Simulation summary

r2SCAN gives KNaMgO₂ (C2/c) a hull distance of 8 meV per atom, an E_coh per atom of 3.81 eV per atom and a D_calc of 2.60 g/cm^3.

r2SCAN predicts that BaSr₂WO₆ (P2₁/c) has a hull distance of 77 meV per atom, an E_coh per atom of 5.98 eV per atom, a D_calc of 6.27 g/cm^3 and a heat of formation with spin-orbit effects included of -2.912 eV per atom.

r2SCAN+rVV10 predicts that C₁₈H₁₉NO (P1̄) has a hull distance of 177 meV per atom, an E_coh per atom of 4.95 eV per atom and a D_calc of 1.23 g/cm^3.

Experimentally, Sr4Ga(CN2)N3 (monoclinic) has a density of 4.532 g/cm³ (150 K, calculated from X-ray cell). r2SCAN predicts that Sr₄Ga(CN₂)N₃ (P2₁/c) has a hull distance of 0.0 meV per atom, an E_coh per atom of 4.66 eV per atom and a D_calc of 4.52 g/cm^3.

r2SCAN predicts that Sr₄Hf₃SnO₁₂ (P1̄) has a hull distance of 0.0 meV per atom, an E_coh per atom of 6.55 eV per atom, a D_calc of 7.33 g/cm^3 and a heat of formation with spin-orbit effects included of -3.363 eV per atom.

r2SCAN+rVV10 gives NaUCl₆ (C2/m) a hull distance of 0.0 meV per atom, an E_coh per atom of 3.92 eV per atom, a D_calc of 3.46 g/cm^3 and a heat of formation with spin-orbit effects included of -2.061 eV per atom.

r2SCAN+rVV10 predicts that TlAgScCl₆ (C2) has a hull distance of 64 meV per atom, an E_coh per atom of 3.51 eV per atom, a D_calc of 3.75 g/cm^3 and a heat of formation with spin-orbit effects included of -1.537 eV per atom.

r2SCAN gives TlAl(BO₃)₂ (R3̄) a hull distance of 0.0 meV per atom, an E_coh per atom of 5.86 eV per atom, a D_calc of 6.06 g/cm^3 and a heat of formation with spin-orbit effects included of -2.335 eV per atom.